[HSE] Rb3CoF6 (P-1, No. 2): maximum absolute site-projected moment within Co spheres = 3.21 μB, maximum absolute site-projected moment within F spheres = 0.11 μB